Calculated properties

With DFT (r2SCAN), we obtain for monoclinic BiTeSe (C2/m) a unit cell volume of 413.0 Å³ and a number of atoms in the cell of 12.
Calculations on monoclinic Ga2PAs (C2/m) with PET-OMat-S (machine-learned potential) yield a unit cell volume of 361.5 Å³ and a number of formula units Z of 4.
Calculations on hexagonal NiSc6Sb2 (P-62m) with DFT (r2SCAN) yield a unit cell volume of 197.7 Å³ and a number of atoms in the cell of 9.
Calculations on ScRhTe (F-43m) with DFT (r2SCAN) yield a unit cell volume of 247.2 Å³ and a number of atoms in the cell of 12.
Calculations on rhombohedral TaCuO3 (R-3) with r2SCAN+U yield a unit cell volume (hexagonal axes) of 352.2 Å³ and a number of formula units Z of 6.
With r2SCAN+U, we obtain for trigonal UTlKCl6 (P-31c) a unit cell volume of 636.8 Å³ and a number of atoms in the cell of 18.
With DFT (PBEsol), we obtain for Ge5SeS5 (P1) a unit cell volume (11 atoms) of 215.2 Å³.
With PET-OMat-S (machine-learned potential), we obtain for trigonal Sn8Ag3Au5 (P-3m1) a unit cell volume of 383.9 Å³, a number of atoms in the cell of 16 and a volume per atom of 24.00 Å³.
Calculations on cubic InHf3N4 (Pm-3m) with DFT (PBEsol) yield a unit cell volume (Z = 1) of 94.11 Å³ and a volume per atom of 11.76 Å³.
Calculations on monoclinic VMgSi2O6 (C2/c) with DFT (r2SCAN) yield a unit cell volume (40 atoms) of 411.2 Å³.
With MACE-MPA-0 (machine-learned potential), we obtain for cubic Ga6NiLa2 (Fm-3m) a unit cell volume (36 atoms) of 720.6 Å³.
Calculations on rhombohedral Zn17ScSr (R3m) with DFT (r2SCAN) yield a unit cell volume (hexagonal axes, Z = 3) of 892.1 Å³.
Calculations on β-PbO2 (P42/mnm) with WC yield a unit cell volume (Z = 2) of 84.66 Å³ and a volume per atom of 14.11 Å³.
Calculations on Zn2CdS2Se (Cmc21) with PET-MAD-S 1.6 (machine-learned potential) yield a unit cell volume (24 atoms) of 535.7 Å³.
Calculations on rhombohedral AuBa2N (R3m) with PET-MAD-S 1.6 (machine-learned potential) yield a unit cell volume (hexagonal axes) of 335.5 Å³ and a number of formula units Z of 3.
Calculations on tetragonal CoLaSi (P4/nmm) with MACE-MPA-0 (machine-learned potential) yield a unit cell volume (6 atoms) of 119.1 Å³.
Calculations on triclinic Ga2InPSbAs (P1) with DFT (PBEsol) yield a unit cell volume (6 atoms) of 152.0 Å³.
Calculations on Ca3ZnS3Br2 (P3m1) with DFT (r2SCAN) yield a unit cell volume (9 atoms) of 232.5 Å³.
With DFT (PBEsol), we obtain for antiperovskite PdMn3N (remark: not the ground state) a unit cell volume of 57.51 Å³, a number of atoms in the cell of 5 and a volume per atom of 11.50 Å³.
With DFT (r2SCAN), we obtain for FeNi2Pt (P4/mmm) a unit cell volume of 49.04 Å³ and a number of atoms in the cell of 4.
With DFT (r2SCAN), we obtain for tetragonal PdS a unit cell volume (Z = 8) of 278.1 Å³ and a volume per atom of 17.38 Å³.
Calculations on ScPt5Ge (P4/mmm) with DFT (r2SCAN) yield a unit cell volume of 112.8 Å³ and a number of formula units Z of 1.
With DFT (r2SCAN), we obtain for rhombohedral Li5SbS4 (R-3m) a unit cell volume (hexagonal axes, Z = 6) of 1076 Å³ and a volume per atom of 17.93 Å³.
With DFT (PBEsol), we obtain for Y4Hf2As3P3 (Cm) a unit cell volume of 505.8 Å³ and a number of formula units Z of 2.
With vdW-DF2, we obtain for cubic Laves phase Co2Y (Fd-3m) a unit cell volume of 388.1 Å³, a number of atoms in the cell of 24 and a volume per atom of 16.17 Å³.
With DFT (r2SCAN), we obtain for Fe2RhAu (Pmmm) a unit cell volume (4 atoms) of 56.80 Å³.
With LAK, we obtain for tetragonal Y2CuPSe2 (I-4m2) a unit cell volume (12 atoms) of 351.5 Å³.
Calculations on rhombohedral InCo3O6 (R3) with DFT (PBEsol) yield a unit cell volume (hexagonal axes) of 279.9 Å³, a number of formula units Z of 3 and a volume per atom of 9.329 Å³.
With DFT (PBE), we obtain for Heusler TiRu2Si a unit cell volume (Z = 4) of 215.5 Å³.
Calculations on CuCdGaS3 (Cm) with DFT (r2SCAN) yield a unit cell volume of 247.9 Å³ and a number of atoms in the cell of 12.
Calculations on cubic ordered InP0.5As0.5 (P213) with DFT (PBE) yield a unit cell volume (16 atoms) of 406.0 Å³ and a volume per atom of 25.37 Å³.
Calculations on monoclinic V2RuO5 (C2/c) with r2SCAN+U yield a unit cell volume (Z = 4) of 332.5 Å³.